Cu6AsPS4Se4 (Amm2) | MACE-MPA-0 (machine-learned potential) | cell volume V (Z = 2): 633.6 Å³